Calculated properties

SrCa3Cl8 (Pm-3m) was studied in PBEsol+D3 (remark: doubtful: it includes the strain energy of another functional's geometry), where its energy of mixing from SrCl2 and CaCl2 in the Fm-3m structure equals 6.224 meV/atom.